r2SCAN+rVV10 predicts that Tl2PbCeS4 (P2/m) has an energy above the convex hull of 20 meV atom⁻¹, an E_coh of 4.16 eV per atom, a ρ of 6.72 g/cm3 and a SOC-corrected formation energy of -1.039 eV per atom.